Computed values

Task: estimate the r²SCAN result for CoO5Sr4 (space group P21/m).
Answer: computed bandgap 1.12 eV